Computed values

Q: What does DFT-PBE give for TiO$_{2}$ [Pmmn]?
A: The net magnetic moment is 0.00 μB/formula unit.

Task: estimate the DFT-r2SCAN result for AlHgRbSe$_{3}$ [P2$_{1}$/c].
Answer: total spin moment 0.00 μB per formula unit

Task: estimate the vdW-DF2 result for GaMnZr$_{2}$Hf$_{3}$Sb$_{2}$ [Amm2] (remark: another spin order may be lower).
Answer: total magnetic moment per formula unit 3.14 μB

Q: What does MS2 give for A15 AuNb$_{3}$?
A: The net magnetic moment is 0.00 μB/formula unit.

Task: estimate the DFT-r2SCAN result for Al$_{2}$TiLaO$_{6}$ [Imm2] (remark: another spin order may be lower).
Answer: total magnetic moment 1.0 μB per formula unit

Q: What does r²SCAN+rVV10 give for BiTlSe$_{2}$ [Fd$\bar{3}$m]?
A: The total spin moment is 0.00 μB per formula unit.

Task: estimate the DFT-r2SCAN result for Ga$_{2}$Pd$_{2}$Sr [I4/mmm].
Answer: net magnetic moment 0.00 μB per formula unit

Task: estimate the DFT-r2SCAN result for FeMn$_{3}$Ge$_{3}$ [P$\bar{3}$1m] (remark: the magnetic order is undecided).
Answer: net magnetic moment 11.94 μB per formula unit

Q: What does DFT-r2SCAN give for GaAuLi [Fmmm]?
A: The total magnetic moment per formula unit is 0.00 μB.

Task: estimate the r²SCAN+rVV10 result for CuGe$_{2}$Sb$_{2}$ [I4$_{1}$/amd].
Answer: total spin moment 0.00 μB per formula unit

Q: What does vdW-DF-cx give for Mn$_{2}$TiSc [P4/mmm] (remark: another spin order may be lower)?
A: The magnetic moment per formula unit is 2.52 μB.

Task: estimate the r²SCAN+U result for Cu$_{3}$FeP$_{4}$O$_{16}$ [Pm].
Answer: net moment 5.45 μB/formula unit